Calculated properties

DFT (r2SCAN) predicts that ScGe on AlGaN2(0001) has an interface energy of 0.74 J/m². DFT (r2SCAN) gives Sr4InO5 (space group I4) an interband ε2 (3 eV) of 1.4 and an interband ε2 (5 eV) of 1.3. SCAN+rVV10 gives Pb4Hg2Se2TeS3 (space group C2) (constrained to the Cd4Hg2Se2TeS3 lattice) a density of states within about 0.4 eV of the Fermi level of 0.242 states/eV per atom. DFT (r2SCAN) predicts that K3LiAuO4 (space group C2/c) has a resistivity times mean free path along worst axis of 138 ×10⁻¹⁶ Ω m² and a spin polarisation of current of -100 %. hybrid DFT (HSE06) predicts that CdCr2Se3S (space group Imm2) has a computed band gap of 1.33 eV. DFT (r2SCAN) predicts that InZnVF6 (space group P312) ((10-10)-layered antiferromagnetic order) has a volume of 16.1 Å³/atom. r²SCAN+rVV10 shifted to the HSE06 gap predicts that YbRe2O8 (space group P-3m1) has a refractive index at long wavelengths of 2.69, an electronic permittivity of 7.26, a refractive index at 589 nm of 0.62, a birefringence at long wavelengths of 0.430, a birefringence at 589 nm of 1.246 and an onset of direct absorption at 1 per μm of 1.10 eV. DFT (r2SCAN) gives Nb8Fe (space group Fmmm) a volume of 17.3 Å³/atom.